Calculated properties

PdPb$_2$NaF$_{11}$ in #1 by DFT (r2SCAN) -> volume of the unit cell (15 atoms) 222.3 Å³
Fe$_2$ZrSb in #194 by DFT (PBEsol) (remark: not the ground state) -> volume of the unit cell 124.6 Å³, number of atoms in the cell 8, volume per atom 15.57 Å³
SnLi$_2$O$_3$ in #65 by PET-OMat-S (machine-learned potential) -> volume of the unit cell 129.0 Å³, number of atoms in the cell 12
hcp Au in P63/mmc by DFT (PBEsol) -> volume of the unit cell (2 atoms) 34.04 Å³
cubic CdKF$_3$ in #221 by DFT (r2SCAN) -> volume of the unit cell 85.12 Å³, number of formula units Z 1, volume per atom 17.02 Å³
ZnHgS$_2$ in #156 by PET-OMat-S+D3(BJ) (machine-learned potential) -> volume of the unit cell 90.01 Å³, number of formula units Z 1
NaCl-type PaC by DFT (r2SCAN) -> volume of the unit cell (Z = 4) 131.6 Å³
RhPb2 in I4/mcm by DFT (PBE) -> volume of the unit cell (Z = 4) 274.0 Å³, volume per atom 22.83 Å³
Al$_8$Cr in #139 by DFT (r2SCAN) -> volume of the unit cell 280.5 Å³, number of atoms in the cell 18, volume per atom 15.58 Å³
InAg$_6$Ni$_2$ in #71 by MACE-MPA-0 (machine-learned potential) -> volume of the unit cell (18 atoms) 301.6 Å³
Al$_2$GaAs$_2$Sb in #119 by DFT (r2SCAN) -> volume of the unit cell 299.9 Å³, number of formula units Z 2
Cr$_4$YP$_2$ in #136 by DFT (r2SCAN) -> volume of the unit cell 214.2 Å³, number of atoms in the cell 14, volume per atom 15.30 Å³
Sn2SiGe7C10 in C2 by MACE-MPA-0 (machine-learned potential) -> volume of the unit cell (40 atoms) 514.1 Å³
AlBN$_2$ in #8 by PET-OMat-S (machine-learned potential) -> volume of the unit cell 141.4 Å³, number of formula units Z 4
Zn$_2$SrN$_2$ in #164 by DFT (r2SCAN) -> volume of the unit cell 67.05 Å³, number of formula units Z 1
Rh$_2$O$_3$ in #156 by DFT (r2SCAN) -> volume of the unit cell (20 atoms) 237.4 Å³